Calculated properties

BiSCl (bismuth thiochloride) in Pmmn, #59 / HSE06+D3 / calculated minimum direct band gap 2.63 eV / mass density 5.74 g/cm³ / energy relative to the most stable decomposition products 68 meV atom⁻¹ [measured: BiSCl (Pnma): density 6.04 g/cm³ (298 K, X-ray); BiSCl (SbSI type, Pnma): band gap 1.89 eV]
BaPd₂Cd₂ in P4/nmm, #129 / r2SCAN / formation energy from the elements -0.50 eV atom⁻¹
Na₃Sm₂(BO₃)₃ in Cm, #8 / r2SCAN / formation energy from the elements -2.88 eV atom⁻¹
Ca3Cu2N3 in I4/mmm / r2SCAN (remark: the magnetic order is undecided) / site magnetic moment (max.) 0.09 μ_B / magnetization 0.04 T / absolute spin polarisation at the Fermi level 46 % / energy of the lowest non-ferromagnetic order relative to the ferromagnetic state 1 meV per magnetic atom